Simulation summary

* Ta$_2$FeCoPt$_4$ (space group Cmmm, no. 65), constrained to the Ta$_2$FeCoNi$_4$ lattice: PBEsol+DMFT electronic specific heat coefficient 41.152 mJ/(mol K²)
* Zr$_2$NbAu (space group P4/mmm, no. 123): PBEsol+DMFT electronic specific heat coefficient 10.148 mJ/(mol K²)
* MoNiAu$_2$ (space group P4mm, no. 99): PBEsol+DMFT electronic specific heat coefficient 8.428 mJ/(mol K²)
* NbV$_3$Mo$_2$Si$_2$ (space group Pmm2, no. 25): PBEsol+DMFT electronic specific heat coefficient 14.000 mJ/(mol K²)
* Ir$_2$CoAl$_3$ (space group P4/mmm, no. 123): PBEsol+DMFT electronic specific heat coefficient 6.504 mJ/(mol K²)
* Sc6RhP2 (space group P-62m): PBEsol+DMFT electronic specific heat coefficient 35.541 mJ/(mol K²)
* VSn$_2$ (space group I4/mcm, no. 140), (101)-oriented surface, 4.1 Å thick film: PBEsol+DMFT electronic specific heat coefficient 6.438 mJ/(mol K²)
* Pd3Se2 (space group R32): PBEsol+DMFT electronic specific heat coefficient 4.565 mJ/(mol K²)
* IrCoGe2 (space group Fm-3m), (110) surface, 8.5 Å film: PBEsol+DMFT electronic specific heat coefficient 12.692 mJ/(mol K²)
* HfV$_2$S$_4$Se$_2$ (space group P-3m1, no. 164), constrained to the TiV$_2$S$_4$Se$_2$ lattice: PBEsol+DMFT electronic specific heat coefficient 33.327 mJ/(mol K²)
* Sc$_3$Fe$_2$Cu (space group P4/mmm, no. 123): PBEsol+DMFT electronic specific heat coefficient 19.026 mJ/(mol K²)
* NbTaC$_2$ (space group R-3m, no. 166): PBEsol+DMFT electronic specific heat coefficient 3.316 mJ/(mol K²)